HfPtS₃Se, two-dimensional structure by hybrid DFT (HSE06) (remark: doubtful) -> electron affinity 4.99 eV
La₆SnBi [P4/mmm, tetragonal] by DFT (r2SCAN) -> plasma frequency ωp 4.08 eV, square root of the mean-square Fermi velocity 4.03 ×10⁵ m/s, figure of merit ρ0λ 12.7 ×10⁻¹⁶ Ω m², smallest intraband plasma frequency 3.83 eV, maximum plasma energy ħω_p 4.19 eV, ρλ product along the best axis 11.9 ×10⁻¹⁶ Ω m²